KZn4P3 [R-3m] | r²SCAN+rVV10 | net moment: 0.00 μB/formula unit
LiPt2Cu [P63/mmc] | r²SCAN | net moment: 0.00 μB/formula unit
CrBrI2 [Cmcm] | optPBE-vdW (remark: not the ground state) | net moment: 3.0 μB/formula unit
CoCuTi2 [P4/nmm, tetragonal] | GGA-PBEsol (remark: another spin order may be lower) | net moment: 1.09 μB/formula unit
CeHSe [P63/mmc, hexagonal] | HSE | net moment: 1.00 μB/formula unit
Al8Fe4La [I4/mmm, tetragonal] | GGA-PBEsol (remark: other calculations of this phase find no net moment) | net moment: 5.60 μB/formula unit
Ca7CdNb16O32 [Cm, monoclinic] | r²SCANh | net moment: 0.00 μB/formula unit
CoLiO4Sb [Imma, orthorhombic] | PBE+U | net moment: 0.00 μB/formula unit
Heusler MnPd2Sn | r²SCAN+D4 | net moment: 4.37 μB/formula unit
KNi2Si2 [I4/mmm, tetragonal] | r²SCAN | net moment: 0.00 μB/formula unit
Mg2ZnN2 [C2/m] | HSE | net moment: 0.00 μB/formula unit
HfS4Se2Zr [Pm, monoclinic] | r²SCAN+D4 | net moment: 0.00 μB/formula unit
CoFe2Ge [F-43m, cubic] | WC | net moment: 5.01 μB/formula unit
C5TaTi4 [I4/m, tetragonal] | r²SCAN | net moment: 0.00 μB/formula unit
As3Mn2Na2Pr [I4/mmm, tetragonal] | r²SCAN (remark: 4f moments left out) | net moment: 0.00 μB/formula unit
As4Cd3GeK2 [P-3m1, trigonal] | r²SCAN | net moment: 0.00 μB/formula unit
SrMo2O4 [P1] | r²SCAN | net moment: 0.00 μB/formula unit
Ga2Hf6O [Fm-3m, cubic] | r²SCAN | net moment: 0.00 μB/formula unit
PtPu2 [Pnma, orthorhombic] | GGA-PBEsol | net moment: 11.57 μB/formula unit
MnZn3Zr2 [R-3m, rhombohedral] | OFR2 | net moment: 0.00 μB/formula unit
AgO3Sb [Fd-3m, cubic] | r²SCAN+rVV10 | net moment: 0.00 μB/formula unit
Bi2NaO6V [Cc, monoclinic] | r²SCAN+rVV10 | net moment: 0.00 μB/formula unit
MoSi3 [P-1, triclinic] | r²SCAN | net moment: 0.00 μB/formula unit
AlSb2Te2Br5 [P-1] | r²SCAN+D4 | net moment: 0.00 μB/formula unit